{"compound": "Al₃Rh₂Ru", "space_group": "P4/mmm, tetragonal", "method": "DFT-PBEsol", "remark": "without LO-TO splitting", "highest-frequency Γ mode without LO–TO splitting [cm^-1]": 397}
{"compound": "Au₃Mg₅", "space_group": "Cmmm, orthorhombic", "method": "PET-OMat-S (machine-learned potential)", "bulk modulus B [GPa]": 61}
{"compound": "C₈H₁₂Br₄", "space_group": "P2₁/c, monoclinic", "method": "r2SCAN+rVV10", "single-crystal elastic constant C11 [GPa]": 16.3, "single-crystal elastic constant C12 [GPa]": 11.9, "single-crystal elastic constant C13 [GPa]": 7.8, "single-crystal elastic constant C22 [GPa]": 13.8, "single-crystal elastic constant C23 [GPa]": 7.0, "single-crystal elastic constant C33 [GPa]": 35.6}
{"compound": "Rb3PaSb3Se8", "space_group": "R-3m", "method": "r2SCAN+rVV10", "average partial charge on rubidium by Bader partitioning [e]": 0.80, "average partial charge on protactinium by Bader partitioning [e]": 2.07, "average partial charge on antimony by Bader partitioning [e]": 1.09, "average partial charge on selenium by Bader partitioning [e]": -0.97}
{"compound": "TeS", "space_group": "P1, triclinic", "method": "r2SCAN+rVV10 and r2SCAN", "Fröhlich α (electrons)": 0.458, "electron-polaron binding energy Eb [meV]": 8.1, "conduction-band polaron mass [mₑ]": 0.59, "mean LO phonon frequency ωLO [meV]": 17}
{"compound": "PbMgSe₂", "space_group": "I4̄2d, tetragonal", "method": "r2SCANh", "theoretical minimum direct band gap [eV]": 2.448}
{"compound": "fluorite calcium fluoride", "system": "Na(Ca) defect", "method": "DFT-HSE06", "remark": "further charges may be stable", "ZPL position for electron capture by a center of charge 0 [eV]": 8.23, "Franck–Condon shift for electron capture at charge 0 [eV]": 3.40, "average vibrational quantum for electron capture by a centre of charge 0 [meV]": 55, "HR factor S, lower limit (e⁻ capture, charge state 0)": 61.6, "classical electron capture barrier ΔEb (initial charge 0) [eV]": 1.72, "free-to-bound emission peak (radiative electron capture, initial q = 0) [eV]": 4.83}
{"compound": "SnAl₂Rh₅Y₂", "space_group": "P4/mbm, tetragonal", "method": "DFT-r2SCAN", "abs. cross section per particle volume (small sphere in water, 400–700 nm) [μm²/μm³]": 20, "abs. cross section per particle volume (small sphere in water, 700–1350 nm) [μm²/μm³]": 4.2}
{"compound": "Hg₂AgBSe₄", "space_group": "I4̄, tetragonal", "system": "conduction electrons", "method": "r2SCAN + SOC", "remark": "The undoped crystal's own electrons and holes change the coefficient by 10 μV/K or more up to 10¹⁸ per cm³ at 600 K and up to 10¹⁹ at 900 K, and the second set's often at heavier doping and lower temperature too. Those values hang on the gap, and on giving electrons and holes the same relaxation time. r2SCAN usually makes a gap too narrow. HSE06 gives these bands a gap of 0.59 eV", "Seebeck coefficient S at T = 900 K and doping concentration 1e+18 cm⁻³ [μV/K]": -88, "Seebeck coefficient S at T = 900 K and doping concentration 1e+19 cm⁻³ [μV/K]": -109}
{"compound": "PbCdSn2TeSe3", "space_group": "Fmmm", "method": "DFT-r2SCAN", "relative energy vs. Pmmm ordering [meV/atom]": 3.787}
{"compound": "GaCo₅Mn₆", "space_group": "Cmmm, orthorhombic", "method": "DFT-r2SCAN", "net magnetic moment μ [μ_B/atom]": 2.26}
{"compound": "dinickel germanide (Ni₂Ge)", "space_group": "P6₃/mmc, hexagonal", "system": "+2% biaxial strain parallel to (0001), zero out-of-plane strain", "method": "DFT-HSE06", "remark": "without LO-TO splitting", "highest-frequency Γ mode without LO–TO splitting [cm^-1]": 265}
{"compound": "Ac₃CeRb₄O₈", "space_group": "R3̄m, rhombohedral", "method": "DFT-HSE06", "largest absolute integrated magnetization in any Ce atomic sphere [μ_B]": 0.94}
{"compound": "C₁₃H₁₂O₅", "space_group": "P2₁, monoclinic", "method": "r2SCAN+rVV10", "E_above_hull [meV/atom]": 240, "cohesive energy (E_coh) [eV atom⁻¹]": 5.06, "ρ [g cm⁻³]": 1.48}
{"compound": "Pd₆RhNb₂", "space_group": "C2/m, monoclinic", "method": "DFT-r2SCAN", "absorptive part of the interband relative permittivity at 0.5 eV": 86, "absorptive part of the interband relative permittivity at 0.75 eV": 55, "absorptive part of the interband relative permittivity at 1 eV": 47, "absorptive part of the interband relative permittivity at 1.25 eV": 44, "absorptive part of the interband relative permittivity at 1.5 eV": 38, "absorptive part of the interband relative permittivity at 2 eV": 31}
{"compound": "HfAg₃KTe₄", "space_group": "P4̄3m, cubic", "method": "DFT-PBEsol", "mh* (harmonic average over directions) [mₑ]": 0.495, "stiffness matrix element C11 [GPa]": 41.85, "stiffness matrix element C12 [GPa]": 25.42, "stiffness matrix element C44 [GPa]": -4.99}
{"compound": "Cs2MgPd3F12", "space_group": "R-3m", "method": "DFT-r2SCAN", "formation energy per atom [eV atom⁻¹]": -2.26}
{"compound": "zeta′-GaAg₂", "method": "DFT-r2SCAN", "number of electrons in occupied 4d states per Ag atom": 9.8, "occupied Ag 4d band center relative to the Fermi level [eV]": -5.37, "number of electrons in occupied 4s states per Ga atom": 1.4, "occupied Ga 4s band center relative to the Fermi level [eV]": -6.66, "number of electrons in occupied 4p states per Ga atom": 2.5, "occupied Ga 4p band center relative to the Fermi level [eV]": -3.70}
{"compound": "AuPt₄Pd", "space_group": "P4/mmm, tetragonal", "method": "DFT-r2SCAN", "real permittivity ε′ at 633 nm": -20, "imaginary permittivity ε″ at 633 nm": 20}
{"compound": "Mo₂S₃Te", "space_group": "P2/m, monoclinic", "system": "neutral Hᵢ defect, 24-atom supercell, referenced to the pure elements", "method": "PET-OMat-S+D3(BJ) (machine-learned potential)", "defect formation enthalpy ΔHf [eV]": 0.57}
{"compound": "GeAt₄O₁₂", "space_group": "P1̄, triclinic", "system": "V(O) defect, 2i site at (0.16, 0.24, 0.88), in equilibrium with the host's decomposition products", "method": "r2SCAN with HSE06 band edges", "remark": "further charges may be stable", "formation energy with the Fermi level at midgap [eV]": 0.89}
{"compound": "PdIrNb", "space_group": "Cmcm, orthorhombic", "method": "DFT-r2SCAN", "formation energy per atom [eV atom⁻¹]": -0.47}
{"compound": "In₆P₃AsSb₂", "space_group": "P3m1, trigonal", "system": "-1.5% strain along the [11̄00] axis, no transverse cell relaxation", "method": "DFT-PBEsol", "remark": "without LO-TO splitting", "highest-frequency Γ mode without LO–TO splitting [cm^-1]": 316}
{"compound": "SnLa₂SrO", "space_group": "P4/mmm, tetragonal", "method": "r2SCAN+rVV10", "average partial charge on strontium by Bader partitioning [e]": 1.22, "average partial charge on lanthanum by Bader partitioning [e]": 1.18, "average partial charge on tin by Bader partitioning [e]": -2.08, "average partial charge on oxygen by Bader partitioning [e]": -1.49}
{"compound": "half-Heusler titanium cobalt antimonide", "method": "r2SCAN0", "bulk modulus B [GPa]": 72}
{"compound": "SnTlK", "space_group": "C2/m, monoclinic", "method": "DFT-HSE06", "theoretical Eg [eV]": 0.00}
{"compound": "LaSr₂Te₃", "system": "(112̄0) slab, approximately 9 Å thick, {110} in cubic notation, with barium replacing the outermost strontium", "method": "DFT-r2SCAN", "density of states N(E) averaged over approximately EF ± 0.2 eV [states/eV per atom]": 0.357}
{"compound": "NiAg₂I₄", "space_group": "Fmm2, orthorhombic", "method": "r2SCAN+U+rVV10 shifted to the HSE06 gap", "theoretical absorption onset relative to the band gap [eV]": 0.19, "absorption threshold for vertical transitions at α = 10 μm⁻¹ [eV]": 2.32, "α_direct at λ = 589 nm [per μm]": 0.83, "theoretical maximum power conversion efficiency of a 0.5 μm thick solar cell from direct absorption [%]": 18.4}
{"compound": "manganese nickel nitride antiperovskite", "method": "DFT-r2SCAN", "unscreened free-carrier plasma energy ħω_p [eV]": 3.03, "energy of the lowest-lying plasmon [eV]": 12.41, "αs (opaque sample) [%]": 47, "daylight transmission at 10 nm thickness [%]": 24, "mean interband ε″ (800–2500 nm)": 28}
{"compound": "Ga₃RuCa₃Ge₂", "space_group": "P6̄2m, hexagonal", "method": "DFT-r2SCAN", "absorptive part of the interband relative permittivity at 3 eV": 13, "absorptive part of the interband relative permittivity at 5 eV": 7.5}
{"compound": "Y₄C₅(010)/ZrSe₃(001) Schottky contact", "method": "r2SCAN+rVV10 with HSE06 band edges", "remark": "this method failed a lab check: a barrier's change between two metals on one substrate", "n-type Schottky barrier height [eV]": 0.07, "p-type Schottky barrier height [eV]": 0.88}
{"compound": "O3-RhNaO₂", "space_group": "R3̄m, rhombohedral", "system": "Hᵢ defect", "method": "r2SCAN with HSE06 band edges", "(+1/0) charge transition level above the VBM [eV]": 1.77, "(+1/0) charge transition level below the CBM [eV]": 1.44, "(0/-1) charge transition level above the VBM [eV]": 2.40, "(0/-1) charge transition level below the CBM [eV]": 0.82}